Computed values

Formula	Space group	Case	Theory	Result
fluorite-type lutetium dihydride	-	+1.5% biaxial strain in the (001) plane	vdW-DF-cx	min. optical phonon freq. at Γ (imag. as negative) 971.2 1/cm
cubic Mg3ZnO4	P-43m	-0.5% biaxial strain in the (001) plane	DFT (PBE)	min. optical phonon freq. at Γ (imag. as negative) 177.9 1/cm; average electronic part of the relative permittivity 3.353; static refractive index n(0) averaged over directions 1.831; Δn (n_e − n_o) 0.000